Computed values

Crystal & Symmetry & Functional & Field gradient Vzz (Tl) [×10²¹ V/m²] & Field gradient's asymmetry (Tl) & Field gradient Vzz (Hf) [×10²¹ V/m²] & Field gradient's asymmetry (Hf) & Quadrupole coupling size (Hf) [MHz] & Highest NQR line (Hf) [MHz] \\
\hline
Tl$_3$Ce$_3$HfS$_8$ & R$\bar{3}$m & r²SCAN+rVV10 & -7.85 & 0.21 & 1.27 & 0.00 & 104 & 22.2 \\